Calculated properties

La4MgCaSe3S3 (#10) was studied in MS-PBEl, where its conventional cell volume (Z = 1) equals 308.1 Å³.

GaPt2Ca2 (#71) was studied in BEEF-vdW, where its cell volume equals 220.1 Å³, its number of atoms in the cell equals 10 and its volume per atom equals 22.01 Å³.

wurtzite ZnTe (#186) was studied in DFT (r2SCAN), where its unit-cell volume (Z = 2) equals 114.3 Å³ and its volume per atom equals 28.57 Å³.

Within DFT (r2SCAN), D019 InTi3 (#194) is found to have a unit cell volume (8 atoms) of 144.0 Å³ and a volume per atom of 18.01 Å³.